Computed values

When a (101)-oriented surface of marcasite-type P2Ru (space group Pnnm) is calculated with DFT-r2SCAN (remark: on (101), next to P and Ru), the E_ads(dissociated H2, adjacent fragments, r2SCAN) is -0.88 eV.